TlCuPaS4 (P21/m) by r²SCAN -> thallium 6s occupation number per atom 1.9, mean energy of the filled thallium 6s states measured from the Fermi level -4.66 eV, thallium 6p occupation number per atom 0.8, copper 3d occupation number per atom 9.6, mean energy of the filled copper 3d states measured from the Fermi level -2.85 eV, protactinium 6d occupation number per atom 2.7
Mg2Co3Ge (P63/mmc) by r²SCAN -> cobalt 3d occupation number per atom 7.9, mean energy of the filled cobalt 3d states measured from the Fermi level -2.59 eV, germanium 4s occupation number per atom 1.6, mean energy of the filled germanium 4s states measured from the Fermi level -9.50 eV, germanium 4p occupation number per atom 3.7, mean energy of the filled germanium 4p states measured from the Fermi level -4.03 eV
RbBaPO4 (Pnma) by r²SCAN -> rubidium 4p occupation number per atom 6.0, VBM-referenced center of mass of the occupied Rb 4p partial DOS -8.77 eV, barium 5p occupation number per atom 5.9, VBM-referenced center of mass of the occupied Ba 5p partial DOS -10.36 eV, phosphorus 3p occupation number per atom 1.1, VBM-referenced center of mass of the occupied P 3p partial DOS -4.33 eV
MnP4O12 (C2/c) by r2SCAN+U -> manganese 3d occupation number per atom 4.7, VBM-referenced center of mass of the occupied Mn 3d partial DOS -5.04 eV, phosphorus 3p occupation number per atom 1.1, VBM-referenced center of mass of the occupied P 3p partial DOS -6.30 eV, oxygen 2p occupation number per atom 4.9, VBM-referenced center of mass of the occupied O 2p partial DOS -3.81 eV
Rh5Pt7 (P-1) by r²SCAN -> rhodium 4d occupation number per atom 8.2, mean energy of the filled rhodium 4d states measured from the Fermi level -2.80 eV, platinum 5d occupation number per atom 8.9, mean energy of the filled platinum 5d states measured from the Fermi level -3.65 eV
PdPtBi4 (P4/mmm) by r2SCAN+rVV10 -> bismuth 6p occupation number per atom 3.1, mean energy of the filled bismuth 6p states measured from the Fermi level -3.32 eV
Hf3N (P6322) by r²SCAN -> hafnium 5d occupation number per atom 2.8, mean energy of the filled hafnium 5d states measured from the Fermi level -1.98 eV, nitrogen 2p occupation number per atom 4.1, mean energy of the filled nitrogen 2p states measured from the Fermi level -5.16 eV
HfTaCo (Fmmm) by r²SCAN -> hafnium 5d occupation number per atom 3.1, mean energy of the filled hafnium 5d states measured from the Fermi level -2.11 eV, tantalum 5d occupation number per atom 4.0, mean energy of the filled tantalum 5d states measured from the Fermi level -1.98 eV, cobalt 3d occupation number per atom 7.9, mean energy of the filled cobalt 3d states measured from the Fermi level -2.04 eV
BaSnBi (Cmcm) by r2SCAN+rVV10 -> barium 5p occupation number per atom 6.0, mean energy of the filled barium 5p states measured from the Fermi level -13.76 eV, tin 5s occupation number per atom 1.8, mean energy of the filled tin 5s states measured from the Fermi level -6.53 eV, tin 5p occupation number per atom 2.7, mean energy of the filled tin 5p states measured from the Fermi level -2.21 eV
YPt2Ga3 (C2/m) by r²SCAN -> yttrium 4d occupation number per atom 1.9, mean energy of the filled yttrium 4d states measured from the Fermi level -2.65 eV, platinum 5d occupation number per atom 8.9, mean energy of the filled platinum 5d states measured from the Fermi level -3.85 eV, gallium 4s occupation number per atom 1.1, mean energy of the filled gallium 4s states measured from the Fermi level -7.16 eV
Pa2NpO6 (P-3m1) by r2SCAN+U -> neptunium 5f occupation number per atom 4.2, mean energy of the filled neptunium 5f states measured from the Fermi level -1.02 eV, oxygen 2p occupation number per atom 4.6, mean energy of the filled oxygen 2p states measured from the Fermi level -5.60 eV
LuNi2B2 (C2/c) by r²SCAN -> boron 2p occupation number per atom 2.7, mean energy of the filled boron 2p states measured from the Fermi level -4.37 eV
CaMgAgZn (F-43m) by r²SCAN -> silver 4d occupation number per atom 9.9, mean energy of the filled silver 4d states measured from the Fermi level -5.04 eV, zinc 3d occupation number per atom 10, mean energy of the filled zinc 3d states measured from the Fermi level -7.35 eV
Hf2SiAs3 (P-4m2) by r²SCAN -> hafnium 5d occupation number per atom 3.1, mean energy of the filled hafnium 5d states measured from the Fermi level -3.09 eV, silicon 3p occupation number per atom 2.7, arsenic 4s occupation number per atom 1.5, mean energy of the filled arsenic 4s states measured from the Fermi level -11.17 eV, arsenic 4p occupation number per atom 3.5
Y2Ga9Al (P4/mmm) by r²SCAN -> aluminum 3p occupation number per atom 1.8, mean energy of the filled aluminum 3p states measured from the Fermi level -5.42 eV
Ti2TaBi (P4/mmm) by r²SCAN -> titanium 3d occupation number per atom 2.9, mean energy of the filled titanium 3d states measured from the Fermi level -1.51 eV, tantalum 5d occupation number per atom 4.2, mean energy of the filled tantalum 5d states measured from the Fermi level -1.60 eV, bismuth 6s occupation number per atom 1.6, mean energy of the filled bismuth 6s states measured from the Fermi level -12.06 eV
Ca2Ni12As7 (P-6) by r²SCAN -> nickel 3d occupation number per atom 8.9, mean energy of the filled nickel 3d states measured from the Fermi level -2.14 eV, arsenic 4s occupation number per atom 1.7, mean energy of the filled arsenic 4s states measured from the Fermi level -12.49 eV, arsenic 4p occupation number per atom 4.0, mean energy of the filled arsenic 4p states measured from the Fermi level -4.89 eV
Ra2ThTiO6 (Fm-3m) by r²SCAN -> thorium 6d occupation number per atom 1.6, VBM-referenced center of mass of the occupied Th 6d partial DOS -2.55 eV, thorium 5f occupation number per atom 0.8, VBM-referenced center of mass of the occupied Th 5f partial DOS -1.43 eV, titanium 3d occupation number per atom 1.9, VBM-referenced center of mass of the occupied Ti 3d partial DOS -2.62 eV
Sc6PdGa5 (Cmmm) by r²SCAN -> scandium 3d occupation number per atom 1.9, mean energy of the filled scandium 3d states measured from the Fermi level -2.08 eV, palladium 4d occupation number per atom 9.2, mean energy of the filled palladium 4d states measured from the Fermi level -3.55 eV, gallium 4s occupation number per atom 1.2, mean energy of the filled gallium 4s states measured from the Fermi level -6.75 eV
C14H16CuN4O5 (P-1) by r2SCAN+rVV10 -> nitrogen 2p occupation number per atom 3.7, VBM-referenced center of mass of the occupied N 2p partial DOS -4.58 eV, hydrogen 1s occupation number per atom 0.6, VBM-referenced center of mass of the occupied H 1s partial DOS -6.06 eV, copper 3d occupation number per atom 9.2, VBM-referenced center of mass of the occupied Cu 3d partial DOS -2.30 eV
NiV2O6 (C2/m) by r2SCAN+U -> nickel 3d occupation number per atom 8.1, VBM-referenced center of mass of the occupied Ni 3d partial DOS -2.65 eV, vanadium 3d occupation number per atom 2.9, VBM-referenced center of mass of the occupied V 3d partial DOS -3.50 eV, oxygen 2p occupation number per atom 4.8, VBM-referenced center of mass of the occupied O 2p partial DOS -2.67 eV
La2MgZr (P4/mmm) by r²SCAN -> lanthanum 5d occupation number per atom 2.7, mean energy of the filled lanthanum 5d states measured from the Fermi level -1.18 eV, lanthanum 4f occupation number per atom 0.1, mean energy of the filled lanthanum 4f states measured from the Fermi level -0.65 eV, zirconium 4d occupation number per atom 2.9, mean energy of the filled zirconium 4d states measured from the Fermi level -0.87 eV
La3YAl2 (Pmc21) by r²SCAN -> aluminum 3p occupation number per atom 2.1, mean energy of the filled aluminum 3p states measured from the Fermi level -1.41 eV
Hf2VAl3 (R-3m) by r²SCAN -> hafnium 5d occupation number per atom 3.0, mean energy of the filled hafnium 5d states measured from the Fermi level -1.62 eV, vanadium 3d occupation number per atom 3.9, mean energy of the filled vanadium 3d states measured from the Fermi level -1.36 eV, aluminum 3p occupation number per atom 2.4, mean energy of the filled aluminum 3p states measured from the Fermi level -3.15 eV